First-principles data

Li2PdSn in F-43m; DFT (r2SCAN); conventional cell volume: 254.2 Å³; number of atoms in the cell: 16
Al4Li3Sr2Si in P-4m2; DFT (r2SCAN); cell volume V (Z = 1): 218.4 Å³
Pt6CoFe5 in Immm; DFT (r2SCAN); cell volume: 332.0 Å³; number of atoms in the cell: 24
ScHf3P4 in P3m1; TM; volume of the unit cell (8 atoms): 142.4 Å³
CdAg2SiSe2Te2 in Cm; DFT-PBEsol; volume of the unit cell (Z = 4): 884.0 Å³
WNb5 in C2/m; OFR2; volume of the unit cell (12 atoms): 207.3 Å³; volume per atom: 17.27 Å³
Sr2AsBr in R-3m; r2SCAN+rVV10; unit-cell volume (hexagonal axes): 390.2 Å³; number of atoms in the cell: 12
MoO3 in P-1; rev-vdW-DF2; conventional cell volume (56 atoms): 776.2 Å³
NiCu2PtSi4 in Pm; DFT-PBE; cell volume V (8 atoms): 110.4 Å³
CuIr in P-6m2; PET-MAD-S 1.6 (machine-learned potential); unit cell volume: 26.39 Å³; number of atoms in the cell: 2
SnTi2 in P6_3/mmc; DFT (r2SCAN); volume of the unit cell: 108.9 Å³; number of atoms in the cell: 6
LiAl(PO4)(OH) in P-1; PBE0; cell volume V: 161.3 Å³; number of atoms in the cell: 18
Hf2SbSe6 in P-31m; r2SCAN+rVV10; volume of the unit cell: 234.5 Å³; number of atoms in the cell: 9
Mo2NbO6 in P4_2/mnm; DFT (r2SCAN); cell volume: 205.2 Å³; number of formula units Z: 2
zinc-blende iridium mononitride; optB88-vdW; unit cell volume (Z = 4): 100.5 Å³
RuTi2Si in Cm; DFT (r2SCAN); cell volume: 2346 Å³; number of formula units Z: 40